formula	symmetry	system	method	remark	result
Ti2PbC	P63/mmc	-	r²SCAN	-	EFG tensor eigenvalue Vzz for C 0.15 ×10²¹ V/m²; asymmetry parameter of the electric field gradient at C 0.00
ZrZn2Ga	P4/mmm	-	r²SCAN	-	formation energy per atom -0.47 eV atom⁻¹
C12H8Cl2FeN4 (001) surface	P21/c	terminated by half a layer of H, with half a layer of H, C, CH, C, Cl, N, H, N, C, C, FeC2, C, C, N, H, N, Cl, C, CH, C, 2 H, 2 H and C beneath, from the bulk band edges	r²SCAN+rVV10	-	E_vac − E_VBM 4.09 eV
K2NiO2	I4/mmm	-	HSE	-	net spin moment 0.00 μB per atom
MnFeSi2	Fm-3m	-	r²SCAN	-	net spin moment 0.12 μB per atom
NbVCrAl	Ama2	-	r²SCAN	-	formation energy per atom -0.03 eV atom⁻¹
La2TeO6	P212121	holes	HSE06 + SOC	The holes are so heavy that they may hop rather than move in bands, which the calculation assumes	(S²σ/τ)_max at room temperature 7.0 ×10¹⁰ W/(m K² s); (S²σ/τ)_max at T = 600 K 6.7 ×10¹⁰ W/(m K² s); (S²σ/τ)_max at T = 900 K 6.6 ×10¹⁰ W/(m K² s)
Ti8CN7	Fm-3m	dilute Ta(Ti)	r²SCAN	with a chemical potential of -2.24 eV for the replaced atom	dissolution energy from the elemental solute -0.82 eV
Fm-3m Yb(100) on P4/nmm SnO(001)	-	-	r²SCAN+rVV10	-	shortest interatomic distance across the interface 3.57 Å; interface dipole (ID) -1.36 eV
MgRhPdAl	F-43m	-	r²SCAN	-	spectral reflectance R(λ) at 450 nm 45 %; spectral reflectance R(λ) at 550 nm 49 %; spectral reflectance R(λ) at 633 nm 57 %; spectral reflectance R(λ) at 650 nm 57 %
β-V2N	P-31m	-	GGA-PBEsol	-	wavenumber of the lowest-lying optical phonon at the Brillouin zone centre (negative if imaginary) 204.2 cm⁻¹
La2Tc2O7	Fd-3m	-	r²SCAN shifted to the HSE06 gap	-	static index of refraction (electronic only) 2.32; high-frequency dielectric constant 5.36; refractive index at 589 nm 2.43; Abbe's number 12; absorption threshold for vertical transitions at α = 1 μm⁻¹ 3.00 eV; theoretical onset–gap separation (E_onset − E_gap) 0.23 eV